Simulation summary

Task: estimate the rVV10 result for hexagonal Sb2Te [P-3m1] (+0.75% biaxial strain in the (10-10) plane).
Answer: lowest zone-centre optic mode frequency (negative when imaginary) 24.29 cm-1

Q: What does DFT (r2SCAN) give for BeZn3Te4 [P-43m] (+3% biaxial strain in the (001) plane, other dimensions held)?
A: The lowest zone-centre optic mode frequency (negative when imaginary) is 62.37 cm-1, the mean electronic dielectric constant ε∞ is 7.637 and the direction-averaged n(0) is 2.764.

Task: estimate the DFT (r2SCAN) result for Cs2ZnF5 [P4/mmm] (+1% biaxial strain in the (001) plane).
Answer: lowest zone-centre optic mode frequency (negative when imaginary) 56.06 cm-1

Task: estimate the rVV10 result for MnFeSe₂ [P4̄m2].
Answer: lowest zone-centre optic mode frequency (negative when imaginary) 92.56 cm-1

Q: What does MACE-MPA-0 (machine-learned potential) give for InLaTe₂ [R3m]?
A: The lowest zone-centre optic mode frequency (negative when imaginary) is 37.28 cm-1.

Task: estimate the MACE-MPA-0+D3(BJ) (machine-learned potential) result for Ba₂InBiO₆ [Fm3̄m].
Answer: lowest zone-centre optic mode frequency (negative when imaginary) -108.6 cm-1

Q: What does DFT (r2SCAN) give for YNbO₄ [P2/c] (at 7.5 GPa)?
A: The lowest zone-centre optic mode frequency (negative when imaginary) is 148.8 cm-1, the mean electronic dielectric constant ε∞ is 4.615 and the direction-averaged n(0) is 2.148.

Task: estimate the DFT (PBEsol) result for LiAg₄H₅ [I4/m].
Answer: lowest zone-centre optic mode frequency (negative when imaginary) 34.54 cm-1

Q: What does MACE-MPA-0 (machine-learned potential) give for chalcopyrite AgGaTe₂?
A: The lowest zone-centre optic mode frequency (negative when imaginary) is 33.56 cm-1.

Q: What does EAM (force field) give for Ta4Mo [R-3m] (+0.75% uniaxial strain along [11-20])?
A: The lowest zone-centre optic mode frequency (negative when imaginary) is 112.1 cm-1.

Q: What does DFT (r2SCAN) give for LaHfCu2 [P4/mmm]?
A: The lowest zone-centre optic mode frequency (negative when imaginary) is 62.85 cm-1.

Q: What does DFT (PBEsol) give for YTa₂Si₂C [P4/mmm]?
A: The lowest zone-centre optic mode frequency (negative when imaginary) is 106.1 cm-1.

Task: estimate the r2SCAN+D3(BJ) result for TaBiO₅ [P4/n].
Answer: lowest zone-centre optic mode frequency (negative when imaginary) 32.71 cm-1

Q: What does DFT (PBEsol) give for ZrCuSi2 [P4/nmm]?
A: The lowest zone-centre optic mode frequency (negative when imaginary) is 143.0 cm-1.

Q: What does MACE-MPA-0 (machine-learned potential) give for Cu₂Ag [Cmcm]?
A: The lowest zone-centre optic mode frequency (negative when imaginary) is 73.99 cm-1.

Q: What does hybrid DFT (HSE06) give for Sc₂Sn [I4/mmm]?
A: The lowest zone-centre optic mode frequency (negative when imaginary) is 137.0 cm-1.

Task: estimate the DFT (PBEsol) result for TaIrPtNi [I4̄m2].
Answer: lowest zone-centre optic mode frequency (negative when imaginary) 119.6 cm-1, phonon-limited basal-plane resistivity at 300 K 19.46 μΩ-cm, phonon-limited resistivity along the c axis at 300 K 11.11 μΩ-cm, electron-phonon coupling parameter 0.277 and electron mean free path at 300 K 8.025 nm

Q: What does PET-OMat-S (machine-learned potential) give for Nb₃W₄Mo [P4/mmm]?
A: The lowest zone-centre optic mode frequency (negative when imaginary) is 59.67 cm-1.

Q: What does PET-MAD-S 1.6 (machine-learned potential) give for HgCd₄Se₅ [R3m]?
A: The lowest zone-centre optic mode frequency (negative when imaginary) is 19.06 cm-1, the Tr(κL)/3 at 300 K is 1.507 W m⁻¹ K⁻¹, the in-plane (⊥ c) lattice thermal conductivity at 300 K is 1.745 W m⁻¹ K⁻¹, the lattice thermal conductivity κL along c at 300 K is 1.032 W m⁻¹ K⁻¹ and the directionally averaged lattice thermal conductivity at 300 K without isotope scattering is 1.521 W m⁻¹ K⁻¹.

Task: estimate the DFT (PBEsol) result for MoNi3 [Pm-3n].
Answer: lowest zone-centre optic mode frequency (negative when imaginary) 106.4 cm-1

Q: What does DFT (PBEsol) give for Ni2Cu2Al [I4/mmm] (+2% biaxial strain in the (001) plane, other dimensions held)?
A: The lowest zone-centre optic mode frequency (negative when imaginary) is 154.6 cm-1.

Q: What does MACE-MPA-0 (machine-learned potential) give for LaZnGaAl2 [Imm2]?
A: The lowest zone-centre optic mode frequency (negative when imaginary) is 62.97 cm-1.

Q: What does DFT (r2SCAN) give for Be₂ZnHgS₄ [P4̄2m]?
A: The lowest zone-centre optic mode frequency (negative when imaginary) is 67.48 cm-1, the mean electronic dielectric constant ε∞ is 5.905, the direction-averaged n(0) is 2.430 and the birefringence Δn (ne − no) is 0.066.

Task: estimate the PET-OMat-S (machine-learned potential) result for Al₄NP₂As [P4̄m2].
Answer: lowest zone-centre optic mode frequency (negative when imaginary) 86.69 cm-1

Q: What does CHGNet 0.3.0 (machine-learned potential) give for PtAu₂ [C2/m] (+1.2% uniaxial strain along [100])?
A: The lowest zone-centre optic mode frequency (negative when imaginary) is 39.81 cm-1.

Task: estimate the r2SCAN+D3(BJ) result for Sn₂PtS₄Se₂ [C2/m].
Answer: lowest zone-centre optic mode frequency (negative when imaginary) 56.84 cm-1

Q: What does DFT (PBEsol) give for Na₂CaHfTe₄ [P2/m] (-2.4% biaxial strain in the (001) plane, other dimensions held)?
A: The lowest zone-centre optic mode frequency (negative when imaginary) is 47.38 cm-1.

Task: estimate the HSE06+D3(BJ) result for ScAlSb₂S₆ [R3m].
Answer: lowest zone-centre optic mode frequency (negative when imaginary) 25.87 cm-1

Q: What does DFT (PBEsol) give for HfTi2Mo [Immm] (on the lattice of HfTi2Cr)?
A: The lowest zone-centre optic mode frequency (negative when imaginary) is 106.0 cm-1.

Task: estimate the PET-OMat-S (machine-learned potential) result for Rb₂LiTeH [P4/mmm].
Answer: lowest zone-centre optic mode frequency (negative when imaginary) -490.6 cm-1

Task: estimate the SG4 result for omega-phase Ti (+2.4% uniaxial strain along [1-100]).
Answer: lowest zone-centre optic mode frequency (negative when imaginary) 130.4 cm-1

Task: estimate the DFT (PBEsol) result for Ti₃Ag [Pm3̄n] (-1% biaxial strain in the (001) plane).
Answer: lowest zone-centre optic mode frequency (negative when imaginary) 123.7 cm-1